Computed values

r2SCAN meta-GGA predicts that CoCr2H5 (I4mm) has a unit cell volume of 115.0 Å³ and a number of formula units Z of 2. PET-OMAD-S (machine-learned potential) gives Pd3ZrSc2 (P4/mmm) a unit cell volume of 105.4 Å³, a number of atoms in the cell of 6 and a volume per atom of 17.57 Å³. DFT (PBEsol) gives Nb2O5 (P2/m) a unit cell volume of 96.18 Å³ and a number of atoms in the cell of 7. DFT (PBEsol) predicts that Li2PbTiSe4 (Pmm2) has a unit cell volume of 174.7 Å³ and a number of formula units Z of 1. AM05 gives ordered Mg0.2Zn0.8S0.2Te0.8 (I-4) a unit cell volume (20 atoms) of 555.4 Å³. DFT (PBEsol) predicts that Co2LiKO4 (R-3m) has a unit cell volume (hexagonal axes) of 223.9 Å³ and a number of formula units Z of 3. r2SCAN+rVV10 predicts that ThScTlF8 (Amm2) has a unit cell volume (22 atoms) of 343.4 Å³. SevenNet-0 (machine-learned potential) predicts that NbP2 (C2/m) has a unit cell volume (12 atoms) of 195.4 Å³ and a volume per atom of 16.28 Å³. r2SCAN+U predicts that MoP4O12 (P-1) has a unit cell volume of 441.3 Å³ and a number of formula units Z of 2. DFT (PBEsol) predicts that Zn3MgS2Se2 (Pm) has a unit cell volume of 173.0 Å³ and a number of formula units Z of 1. N12 predicts that Ni6Zr3Hf (Cm) has a unit cell volume of 297.2 Å³ and a number of formula units Z of 2. DFT (PBEsol) gives Nb4Ta3Hf (I41/amd) a unit cell volume of 573.8 Å³ and a number of formula units Z of 4. r2SCAN meta-GGA predicts that RaIn2H6 (R3m) has a unit cell volume (hexagonal axes, Z = 3) of 561.6 Å³ and a volume per atom of 20.80 Å³. r2SCAN+rVV10 predicts that Cd3PCl3 (Pm-3m) has a unit cell volume (Z = 1) of 159.4 Å³. HSE06 hybrid DFT gives MnBaO2 (P3121) a unit cell volume (Z = 3) of 212.5 Å³ and a volume per atom of 17.71 Å³. r2SCAN meta-GGA gives anti-CdI2-type Ta2C a unit cell volume of 41.53 Å³ and a number of formula units Z of 1.